Simulation summary

[r2SCAN+rVV10] Hg3BeS4 (I-42m, #121): volume per atom = 22.1 Å³/atom